Calculated properties

r2SCAN+rVV10 predicts that Sr3Rh2Bi4 (C2/m) has a shear modulus of elasticity of 19.1 GPa, a Young's modulus of elasticity of 50.8 GPa, a transverse contraction ratio of 0.33, a mass density of 8.38 g/cm3, a bulk modulus B of 48.4 GPa and a Ranganathan–Ostoja-Starzewski anisotropy index of 1.4.
r2SCAN predicts that Sc6IrZn5 (Cmmm) has a shear modulus of elasticity of 53.7 GPa, a Young's modulus of elasticity of 135 GPa, a transverse contraction ratio of 0.26, a mass density of 6.04 g/cm3, a bulk modulus B of 93.2 GPa and a Ranganathan–Ostoja-Starzewski anisotropy index of 0.99.
r2SCAN gives La2MoO6 (P2_1/c) a shear modulus of elasticity of 36.4 GPa, a Young's modulus of elasticity of 94.4 GPa, a transverse contraction ratio of 0.30, a mass density of 5.78 g/cm3, a bulk modulus B of 69.7 GPa and a Ranganathan–Ostoja-Starzewski anisotropy index of 0.99.
r2SCAN gives Y3MgN (Pm-3m) a shear modulus of elasticity of 53.6 GPa, a Young's modulus of elasticity of 130 GPa, a transverse contraction ratio of 0.21, a mass density of 4.36 g/cm3, a bulk modulus B of 75.6 GPa and a Ranganathan–Ostoja-Starzewski anisotropy index of 0.08.
r2SCAN gives ThGe (Fm-3m) a shear modulus of elasticity of 48 GPa and a Young's modulus of elasticity of 123 GPa.
r2SCAN+rVV10 gives MgCoNi (Amm2) a shear modulus of elasticity of 63 GPa and a Young's modulus of elasticity of 163 GPa.
r2SCAN predicts that Pt3AuB (C2/m) has a shear modulus of elasticity of 45.7 GPa, a Young's modulus of elasticity of 128 GPa, a transverse contraction ratio of 0.40, a mass density of 18.1 g/cm3, a bulk modulus B of 218 GPa and a Ranganathan–Ostoja-Starzewski anisotropy index of 2.6.
r2SCAN gives TaFeRuPt (Pmmm) a shear modulus of elasticity of 118 GPa, a Young's modulus of elasticity of 306 GPa, a transverse contraction ratio of 0.30, a mass density of 15.2 g/cm3, a bulk modulus B of 248 GPa and a Ranganathan–Ostoja-Starzewski anisotropy index of 0.56.